Q: What does r2SCAN+rVV10 give for Sn3PbTe4 (space group Pm-3m)?
A: The unit cell volume (Z = 1) is 258.8 Å³.